PtRhScY (space group P4mm) was studied in DFT (r2SCAN), where its electronic density of states at the Fermi level N(E$_{F}$) equals 0.50 per eV per atom.
Within HSE06+SOC, ordered CuIn$_{0.5}$Ga$_{0.5}$Te$_{2}$ (space group I$\bar{4}$) is found to have a S$_{undoped}$(600 K) with DOS scattering of -819 μV/K and a S$_{undoped}$(900 K) with DOS scattering of -527 μV/K.
Within DFT-PBEsol, germanium(IV) sulfide (space group Fdd2) is found to have a softest optical mode frequency at q = 0 (negative if unstable) of 29.16 cm^-1, a direction-averaged optical dielectric constant of 4.750 and a polarization-averaged long-wavelength refractive index of 2.180. Experimentally, it has a refractive index of 2.3 (orthorhombic, single crystal, greatest principal value, yellow light).
Ac$_{4}$N$_{2}$Te$_{3}$ (space group C2/m) was studied in hybrid DFT (HSE06), where its V/N equals 32.0 Å³/atom.
Within DFT (r2SCAN), In$_{2}$MgRh$_{3}$ (space group P$\bar{3}$m1) is found to have a 11 component of the elastic stiffness tensor in Voigt notation of 274 GPa, a 12 component of the elastic stiffness tensor in Voigt notation of 108 GPa, a 13 component of the elastic stiffness tensor in Voigt notation of 96.9 GPa, a 33 component of the elastic stiffness tensor in Voigt notation of 292 GPa, a 44 component of the elastic stiffness tensor in Voigt notation of 70.5 GPa and a 14 component of the elastic stiffness tensor in Voigt notation of -14.7 GPa.
Within DFT (r2SCAN), C$_{3}$CsN$_{3}$O (space group P2$_{1}$/c) is found to have a d$_{NN}$(C–N) of 1.16 Å, a d$_{NN}$(O–N) of 1.25 Å and a d$_{NN}$(Cs–O) of 3.08 Å.
ordered Hf$_{0.5}$Ti$_{0.5}$Au$_{4}$Zn$_{3}$ (space group Cmmm) was studied in BEEF-vdW, where its density of electronic states g(E) within roughly 0.4 eV on either side of the Fermi level equals 0.459 states/eV per atom.
Within DFT (r2SCAN), largely disordered CdTc in contact with a-HfO$_{2}$, with 2 interfacial O atoms per nm² (remark: a learned potential made the glass) is found to have a metal work function after separation from the dielectric of 4.613 eV and an unrelaxed work of separation of 2.040 J/m^2.
Within DFT (r2SCAN), copper(II) selenate (space group C2/c) (T = 600 K) is found to have a phonon frequency at 50% of cumulative κ$_{lat}$ (grain size 100 nm) of 55 cm^-1 and a phonon frequency at 90% of cumulative κ$_{lat}$ (grain size 100 nm) of 228 cm^-1.
amorphous Ni82P18 was studied in DFT (r2SCAN) (remark: a learned potential made the glass), where its density d equals 8.28 g cm⁻³.
Within DFT-PBEsol, LiThNS (space group R-3m) is found to have an electron effective mass m* of 0.68 m_e.
Cr$_{2}$S$_{4}$V (space group Cm) was studied in DFT (r2SCAN), where its largest phonon frequency in the Brillouin zone equals 381 cm^-1, its frequency of the highest longitudinal optical (LO) mode at the Γ point equals 381 cm^-1, its phonon band centre equals 249 cm^-1, its equivalent Debye temperature for the first phonon frequency moment equals 477 K, its max. phononic bandgap width equals 0 cm^-1 and its phonon zero-point energy E$_{ZP}$ equals 46.3 meV/atom.
Within DFT (r2SCAN), Ag$_{2}$Ga$_{10}$Sn (space group Fmmm) is found to have an ε$_{2}$ at 3 eV excluding the intraband (Drude) term of 7.7 and an ε$_{2}$ at 5 eV excluding the intraband (Drude) term of 2.2.
La5Pd2Al (space group I4/mcm) was studied in DFT (r2SCAN), where its Al quadrupolar coupling magnitude equals 0.969 MHz and its frequency of the uppermost Al NQR line equals 0.291 MHz.
BeC$_{2}$Sc$_{2}$ (space group I4/mmm) was studied in r2SCAN+rVV10, where its V/N equals 12.6 Å³/atom.
Within r2SCAN+U shifted to the HSE06 gap, O$_{6}$Sr$_{2}$TaW (space group Fm$\bar{3}$m) is found to have an α$_{direct}$ at λ = 589 nm of 5.5 per μm and an ideal PCE at 0.5 μm absorber thickness (direct transitions only) of 3.6 %.
Mg$_{2}$N$_{6}$NbY$_{3}$ (space group C2/m) was studied in DFT (r2SCAN), where its calculated electronic band gap equals 0.66 eV.
Al$_{3}$MgPd (space group Pnma) was studied in DFT (r2SCAN), where its unscreened plasma frequency equals 4.69 eV, its r.m.s. Fermi speed equals 7.38 ×10⁵ m/s, its bulk resistivity × electron mean free path equals 17.8 ×10⁻¹⁶ Ω m², its minimum plasma frequency equals 3.84 eV, its Drude plasma energy (maximum over directions) equals 5.98 eV and its resistivity–mean free path product along the best axis equals 11.4 ×10⁻¹⁶ Ω m².
Within DFT (r2SCAN), BaPPd$_{2}$ (space group Cmmm) is found to have a Ba 5d partial density of states at the Fermi level per eV per Ba atom of 0.22, a Pd 4d partial density of states at the Fermi level per eV per Pd atom of 0.17 and a P 3p partial density of states at the Fermi level per eV per P atom of 0.27.
the PScSeZr(11$\bar{2}$0) surface (space group R3m) (7.3 Å thick film) was studied in DFT-PBEsol, where its density of electronic states g(E) within roughly 0.2 eV on either side of the Fermi level equals 0.564 states/eV per atom.
Sn on the N site in γ-tin(IV) nitride was studied in r2SCAN with HSE06 band edges, where its (+2/+3) defect level above the top of the valence band equals 1.57 eV, its (+2/+3) defect level below the bottom of the conduction band equals 0.07 eV, its (+1/+2) defect level above the top of the valence band equals 1.60 eV, its (+1/+2) defect level below the bottom of the conduction band equals 0.03 eV and its (0/+1) defect level below the bottom of the conduction band equals 0.01 eV.
Within r2SCAN+U, the (010) surface of BaFe2(P2O7)F2 (space group Pmmn) (ending in half a plane of Fe over O, from the bulk band edges) is found to have a surface electron affinity (EA) of 1.85 eV.
A Ba atom occupying a Sr lattice site (18-fold site) in Al$_{8}$InSr$_{5}$ (space group R$\bar{3}$m) (1 in every 20 substituted) was studied in hybrid DFT (HSE06), where its density of electronic states g(E) within roughly 0.4 eV on either side of the Fermi level equals 0.371 states/eV per atom.
Within hybrid DFT (HSE06), a Cl atom occupying an O site in amorphous Zn$_{0.2}$Sn$_{0.2}$O$_{0.6}$ (site-averaged) (remark: this method failed its lab check; a learned potential made the glass; only 3 of 6 sites gave a value) is found to have a (-1/0) defect level above the top of the valence band of 2.51 eV and a (-1/0) defect level below the bottom of the conduction band of 0.02 eV.